{"formula": "Y2Ir5InGa2", "sg": "P4/mbm", "xc": "DFT-r2SCAN", "distance to the convex hull [meV atom⁻¹]": 57, "cohesive energy of the solid [eV atom⁻¹]": 5.88, "total density of states (TDOS) at EF [per eV per atom]": 0.41, "bare linear specific-heat coefficient γb [mJ/(mol K²)]": 9.7, "mass density [g/cm³]": 13.47, "E_form (SOC) [eV atom⁻¹]": -0.661}
{"formula": "AgTa2Te4", "sg": "Pm", "xc": "r2SCAN+rVV10", "distance to the convex hull [meV atom⁻¹]": 24, "cohesive energy of the solid [eV atom⁻¹]": 4.61, "total density of states (TDOS) at EF [per eV per atom]": 0.39, "bare linear specific-heat coefficient γb [mJ/(mol K²)]": 6.37, "mass density [g/cm³]": 9.06, "E_form (SOC) [eV atom⁻¹]": -0.340}
{"formula": "Co6RhIr", "sg": "P-6m2", "xc": "DFT-r2SCAN", "distance to the convex hull [meV atom⁻¹]": 14, "cohesive energy of the solid [eV atom⁻¹]": 5.11, "total density of states (TDOS) at EF [per eV per atom]": 0.72, "bare linear specific-heat coefficient γb [mJ/(mol K²)]": 13.60, "mass density [g/cm³]": 11.49, "E_form (SOC) [eV atom⁻¹]": 0.004}
{"formula": "C15 LuIr2", "xc": "DFT-r2SCAN", "distance to the convex hull [meV atom⁻¹]": 21, "cohesive energy of the solid [eV atom⁻¹]": 7.07, "total density of states (TDOS) at EF [per eV per atom]": 0.55, "bare linear specific-heat coefficient γb [mJ/(mol K²)]": 3.93, "mass density [g/cm³]": 17.88, "E_form (SOC) [eV atom⁻¹]": -0.893}
{"formula": "FePdAs", "sg": "P21/m", "xc": "DFT-r2SCAN", "distance to the convex hull [meV atom⁻¹]": 51, "cohesive energy of the solid [eV atom⁻¹]": 4.07, "total density of states (TDOS) at EF [per eV per atom]": 0.45, "bare linear specific-heat coefficient γb [mJ/(mol K²)]": 3.15, "mass density [g/cm³]": 8.97}
{"formula": "RbMo3Se3", "sg": "P63/m", "xc": "DFT-r2SCAN", "distance to the convex hull [meV atom⁻¹]": 0.0, "cohesive energy of the solid [eV atom⁻¹]": 4.46, "total density of states (TDOS) at EF [per eV per atom]": 0.011, "bare linear specific-heat coefficient γb [mJ/(mol K²)]": 0.14, "mass density [g/cm³]": 5.87}
{"formula": "Tl5PaTe4", "sg": "C2/m", "xc": "r2SCAN+rVV10", "distance to the convex hull [meV atom⁻¹]": 44, "cohesive energy of the solid [eV atom⁻¹]": 3.36, "total density of states (TDOS) at EF [per eV per atom]": 0.19, "bare linear specific-heat coefficient γb [mJ/(mol K²)]": 4.5, "mass density [g/cm³]": 8.59, "E_form (SOC) [eV atom⁻¹]": -0.455}
{"formula": "Ti2FeCoIr2Al2", "sg": "P-4m2", "xc": "DFT-r2SCAN", "distance to the convex hull [meV atom⁻¹]": 0.0, "cohesive energy of the solid [eV atom⁻¹]": 5.87, "total density of states (TDOS) at EF [per eV per atom]": 0.15, "bare linear specific-heat coefficient γb [mJ/(mol K²)]": 2.72, "mass density [g/cm³]": 10.13, "E_form (SOC) [eV atom⁻¹]": -0.839}
{"formula": "ScHfAu", "sg": "C2/m", "xc": "DFT-r2SCAN", "distance to the convex hull [meV atom⁻¹]": 100, "cohesive energy of the solid [eV atom⁻¹]": 5.09, "total density of states (TDOS) at EF [per eV per atom]": 0.74, "bare linear specific-heat coefficient γb [mJ/(mol K²)]": 5.22, "mass density [g/cm³]": 11.27, "E_form (SOC) [eV atom⁻¹]": -0.513}
{"formula": "BaZnGa", "sg": "P-1", "xc": "DFT-r2SCAN", "distance to the convex hull [meV atom⁻¹]": 28, "cohesive energy of the solid [eV atom⁻¹]": 2.50, "total density of states (TDOS) at EF [per eV per atom]": 0.38, "bare linear specific-heat coefficient γb [mJ/(mol K²)]": 2.67, "mass density [g/cm³]": 5.23}
{"formula": "In4SnGeSe8", "sg": "R3m", "xc": "r2SCAN+rVV10", "distance to the convex hull [meV atom⁻¹]": 100, "cohesive energy of the solid [eV atom⁻¹]": 3.33, "total density of states (TDOS) at EF [per eV per atom]": 0.26, "bare linear specific-heat coefficient γb [mJ/(mol K²)]": 8.5, "mass density [g/cm³]": 5.54, "E_form (SOC) [eV atom⁻¹]": -0.490}
{"formula": "Ca4Ni2Ga3", "sg": "C2/m", "xc": "DFT-r2SCAN", "distance to the convex hull [meV atom⁻¹]": 68, "cohesive energy of the solid [eV atom⁻¹]": 3.29, "total density of states (TDOS) at EF [per eV per atom]": 0.46, "bare linear specific-heat coefficient γb [mJ/(mol K²)]": 9.81, "mass density [g/cm³]": 3.99}
{"formula": "Ca2Pt4InSn3", "sg": "P-4m2", "xc": "DFT-r2SCAN", "distance to the convex hull [meV atom⁻¹]": 53, "cohesive energy of the solid [eV atom⁻¹]": 4.70, "total density of states (TDOS) at EF [per eV per atom]": 0.47, "bare linear specific-heat coefficient γb [mJ/(mol K²)]": 11.0, "mass density [g/cm³]": 9.94, "E_form (SOC) [eV atom⁻¹]": -0.769}
{"formula": "V5Ir4Pd", "sg": "P4/mmm", "xc": "DFT-r2SCAN", "distance to the convex hull [meV atom⁻¹]": 66, "cohesive energy of the solid [eV atom⁻¹]": 6.09, "total density of states (TDOS) at EF [per eV per atom]": 0.94, "bare linear specific-heat coefficient γb [mJ/(mol K²)]": 22.1, "mass density [g/cm³]": 13.63, "E_form (SOC) [eV atom⁻¹]": -0.493}
{"formula": "Y2Mo3Ge4", "sg": "Pnma", "xc": "DFT-r2SCAN", "distance to the convex hull [meV atom⁻¹]": 0.0, "cohesive energy of the solid [eV atom⁻¹]": 5.09, "total density of states (TDOS) at EF [per eV per atom]": 0.30, "bare linear specific-heat coefficient γb [mJ/(mol K²)]": 6.30, "mass density [g/cm³]": 7.87}
{"formula": "Pu2OCl3", "sg": "C2/m", "xc": "DFT-r2SCAN", "distance to the convex hull [meV atom⁻¹]": 7, "cohesive energy of the solid [eV atom⁻¹]": 4.91, "total density of states (TDOS) at EF [per eV per atom]": 0.74, "bare linear specific-heat coefficient γb [mJ/(mol K²)]": 10.44, "mass density [g/cm³]": 6.90, "E_form (SOC) [eV atom⁻¹]": -2.657}